PET-MAD, harmonic, on a structure that the potential relaxed and DFT didn't predicts that the tin molybdenum oxide Sn2MoO4 (P42/m, tetragonal) has an upper edge divided by lower edge of the lowest-frequency gap in the phonon spectrum computed with a machine-learning force field (1 without a gap) of 1.04, a zero-point energy from a machine-learned potential of 56.6 meV/atom and a harmonic lattice entropy at 298 K from ML force field phonons of 165.9 J/(mol K).

PET-MAD, harmonic, on a structure that the potential relaxed and DFT didn't gives the cobalt tin arsenide Co3Sn3As4 (C2/c, monoclinic) an upper edge divided by lower edge of the lowest-frequency gap in the phonon spectrum computed with a machine-learning force field (1 without a gap) of 1, a zero-point energy from a machine-learned potential of 32.4 meV/atom and a harmonic lattice entropy at 298 K from ML force field phonons of 325 J/(mol K).

a learned potential, harmonic, on a structure that the potential relaxed and DFT didn't gives the beryllium zirconium iodide BeZr6I12 (R-3, rhombohedral) (element: Be) an upper edge divided by lower edge of the lowest-frequency gap in the phonon spectrum computed with a machine-learning force field (1 without a gap) of 1.06, a zero-point energy from a machine-learned potential of 26.5 meV/atom, a harmonic lattice entropy at 298 K from ML force field phonons of 787 J/(mol K), a MLIP-predicted mean beryllium phonon frequency of 603 cm⁻¹ and a √⟨u²⟩ per Cartesian direction for Be at T = 298 K (machine-learned force field) of 0.098 Å.

a learned potential, harmonic, on a structure that the potential relaxed and DFT didn't gives Ag (C2221) an upper edge divided by lower edge of the lowest-frequency gap in the phonon spectrum computed with a machine-learning force field (1 without a gap) of 1, a zero-point energy from a machine-learned potential of 21.1 meV/atom and a harmonic lattice entropy at 298 K from ML force field phonons of 42.2 J/(mol K). Measurements on Ag (native silver, Fm-3m) find a standard entropy of 42.55 J/(mol K) (298 K).

PET-MAD, harmonic, on a structure that the potential relaxed and DFT didn't predicts that CaMg5Bi3 (P-3m1) has an upper edge divided by lower edge of the lowest-frequency gap in the phonon spectrum computed with a machine-learning force field (1 without a gap) of 1, a zero-point energy from a machine-learned potential of 26.5 meV/atom and a harmonic lattice entropy at 298 K from ML force field phonons of 352.8 J/(mol K).

PET-MAD, harmonic, on a structure that the potential relaxed and DFT didn't gives the barium hafnium rhenium nitride Ba2HfReN5 (I4/mmm, tetragonal) an upper edge divided by lower edge of the lowest-frequency gap in the phonon spectrum computed with a machine-learning force field (1 without a gap) of 1.1, a zero-point energy from a machine-learned potential of 59.9 meV/atom and a harmonic lattice entropy at 298 K from ML force field phonons of 225.0 J/(mol K).

a learned potential, harmonic, on a structure that the potential relaxed and DFT didn't gives vanadium aluminum carbide MAX phase (V2AlC) (P63/mmc, hexagonal) (element: C) an upper edge divided by lower edge of the lowest-frequency gap in the phonon spectrum computed with a machine-learning force field (1 without a gap) of 1.65, a zero-point energy from a machine-learned potential of 70.5 meV/atom, a harmonic lattice entropy at 298 K from ML force field phonons of 66.0 J/(mol K), a MLIP-predicted mean carbon phonon frequency of 658 cm⁻¹ and a √⟨u²⟩ per Cartesian direction for C at T = 298 K (machine-learned force field) of 0.059 Å.

PET-OMat, harmonic, on a structure that the potential relaxed and DFT didn't predicts that SrCuMn2O5 (Pnma) has an upper edge divided by lower edge of the lowest-frequency gap in the phonon spectrum computed with a machine-learning force field (1 without a gap) of 1.01, a zero-point energy from a machine-learned potential of 57.1 meV/atom and a harmonic lattice entropy at 298 K from ML force field phonons of 198.0 J/(mol K).

a learned potential, harmonic, on a structure that the potential relaxed and DFT didn't gives the tantalum cobalt copper germanide Ta2Co2CuGe (Cmcm, orthorhombic) (element: Ge) an upper edge divided by lower edge of the lowest-frequency gap in the phonon spectrum computed with a machine-learning force field (1 without a gap) of 1, a zero-point energy from a machine-learned potential of 32.2 meV/atom, a harmonic lattice entropy at 298 K from ML force field phonons of 196.8 J/(mol K), a MLIP-predicted mean germanium phonon frequency of 200 cm⁻¹ and a √⟨u²⟩ per Cartesian direction for Ge at T = 298 K (machine-learned force field) of 0.067 Å.

PET-MAD, harmonic, on a structure that the potential relaxed and DFT didn't gives Al2Ge3N4 (P21, monoclinic) an upper edge divided by lower edge of the lowest-frequency gap in the phonon spectrum computed with a machine-learning force field (1 without a gap) of 1.04, a zero-point energy from a machine-learned potential of 80.4 meV/atom and a harmonic lattice entropy at 298 K from ML force field phonons of 144.0 J/(mol K).

a learned potential, harmonic, on a structure that the potential relaxed and DFT didn't predicts that dysprosium gallium garnet (Dy3Ga5O12) (Ia-3d, cubic) has an upper edge divided by lower edge of the lowest-frequency gap in the phonon spectrum computed with a machine-learning force field (1 without a gap) of 1.05, a zero-point energy from a machine-learned potential of 67.6 meV/atom and a harmonic lattice entropy at 298 K from ML force field phonons of 376 J/(mol K).

PET-OMat, harmonic, on a structure that the potential relaxed and DFT didn't gives the copper iron hafnium oxide CuFeHf2O6 (P21/c, monoclinic) an upper edge divided by lower edge of the lowest-frequency gap in the phonon spectrum computed with a machine-learning force field (1 without a gap) of 1, a zero-point energy from a machine-learned potential of 62.8 meV/atom and a harmonic lattice entropy at 298 K from ML force field phonons of 212 J/(mol K).

PET-MAD, harmonic, on a structure that the potential relaxed and DFT didn't gives Sr3SnOS4 (I-43m, cubic) an upper edge divided by lower edge of the lowest-frequency gap in the phonon spectrum computed with a machine-learning force field (1 without a gap) of 1.65, a zero-point energy from a machine-learned potential of 38.3 meV/atom and a harmonic lattice entropy at 298 K from ML force field phonons of 298.8 J/(mol K).

PET-MAD, harmonic, on a structure that the potential relaxed and DFT didn't gives the magnesium tantalum oxide MgTaO (Cm, monoclinic) an upper edge divided by lower edge of the lowest-frequency gap in the phonon spectrum computed with a machine-learning force field (1 without a gap) of 1, a zero-point energy from a machine-learned potential of 56.8 meV/atom and a harmonic lattice entropy at 298 K from ML force field phonons of 67.5 J/(mol K).

PET-MAD, harmonic, on a structure that the potential relaxed and DFT didn't gives Cu2RhO2F (P21/m, monoclinic) an upper edge divided by lower edge of the lowest-frequency gap in the phonon spectrum computed with a machine-learning force field (1 without a gap) of 1.09, a zero-point energy from a machine-learned potential of 60.9 meV/atom and a harmonic lattice entropy at 298 K from ML force field phonons of 135.6 J/(mol K).

PET-MAD, harmonic, on a structure that the potential relaxed and DFT didn't predicts that Pt2O2(SeO3) (Cmcm, orthorhombic) has an upper edge divided by lower edge of the lowest-frequency gap in the phonon spectrum computed with a machine-learning force field (1 without a gap) of 1.02, a zero-point energy from a machine-learned potential of 68.9 meV/atom and a harmonic lattice entropy at 298 K from ML force field phonons of 160.8 J/(mol K).

a learned potential, harmonic, on a structure that the potential relaxed and DFT didn't predicts that CoOs7Si8 (Pm-3m) has an upper edge divided by lower edge of the lowest-frequency gap in the phonon spectrum computed with a machine-learning force field (1 without a gap) of 1, a zero-point energy from a machine-learned potential of 43.7 meV/atom and a harmonic lattice entropy at 298 K from ML force field phonons of 413 J/(mol K).

a learned potential, harmonic, on a structure that the potential relaxed and DFT didn't gives the calcium carbide Ca2C (P4/mmm, tetragonal) an upper edge divided by lower edge of the lowest-frequency gap in the phonon spectrum computed with a machine-learning force field (1 without a gap) of 1.15, a zero-point energy from a machine-learned potential of 49.9 meV/atom and a harmonic lattice entropy at 298 K from ML force field phonons of 90.6 J/(mol K).

a learned potential, harmonic, on a structure that the potential relaxed and DFT didn't predicts that MgGeV2O8 (C2/m) has an upper edge divided by lower edge of the lowest-frequency gap in the phonon spectrum computed with a machine-learning force field (1 without a gap) of 1.17, a zero-point energy from a machine-learned potential of 80.7 meV/atom and a harmonic lattice entropy at 298 K from ML force field phonons of 190 J/(mol K).

a learned potential, harmonic, on a structure that the potential relaxed and DFT didn't gives Ca3P2F4 (Pmm2) an upper edge divided by lower edge of the lowest-frequency gap in the phonon spectrum computed with a machine-learning force field (1 without a gap) of 1, a zero-point energy from a machine-learned potential of 47.0 meV/atom and a harmonic lattice entropy at 298 K from ML force field phonons of 212.4 J/(mol K).

PET-MAD, harmonic, on a structure that the potential relaxed and DFT didn't gives Ca3TiO5 (Pnma) an upper edge divided by lower edge of the lowest-frequency gap in the phonon spectrum computed with a machine-learning force field (1 without a gap) of 1.19, a zero-point energy from a machine-learned potential of 61.4 meV/atom and a harmonic lattice entropy at 298 K from ML force field phonons of 183.6 J/(mol K).

a learned potential, harmonic, on a structure that the potential relaxed and DFT didn't predicts that the tungsten manganese boride W5Mn2B6 (Amm2, orthorhombic) has an upper edge divided by lower edge of the lowest-frequency gap in the phonon spectrum computed with a machine-learning force field (1 without a gap) of 1.05, a zero-point energy from a machine-learned potential of 67.7 meV/atom and a harmonic lattice entropy at 298 K from ML force field phonons of 255 J/(mol K).

PET-MAD, harmonic, on a structure that the potential relaxed and DFT didn't predicts that Y2Ge3N4 (Pma2, orthorhombic) has an upper edge divided by lower edge of the lowest-frequency gap in the phonon spectrum computed with a machine-learning force field (1 without a gap) of 1, a zero-point energy from a machine-learned potential of 62.7 meV/atom and a harmonic lattice entropy at 298 K from ML force field phonons of 182.7 J/(mol K).

PET-MAD, harmonic, on a structure that the potential relaxed and DFT didn't gives Y3CuAs2O2 (Pnma, orthorhombic) an upper edge divided by lower edge of the lowest-frequency gap in the phonon spectrum computed with a machine-learning force field (1 without a gap) of 1.16, a zero-point energy from a machine-learned potential of 40.9 meV/atom and a harmonic lattice entropy at 298 K from ML force field phonons of 236.0 J/(mol K).